HSE06 run on Zn2BeO3 in Imm2 finished: calculated smallest valence-to-conduction band separation at the same k-point = 3.56 eV